Formula  Space group  Theory  Energy above hull [meV/atom]  Cohesive energy [eV/atom]  States at Fermi level [per eV per atom]  Unenhanced Sommerfeld coefficient [mJ/(mol K²)]  Density [g/cm³]  Formation energy with spin-orbit coupling [eV/atom]
yttrium silver tin sulfide Y₂Ag₃SnS₆  C2/m, no. 12  DFT-r2SCAN  53  4.27  0.17  4.9  5.29  -1.110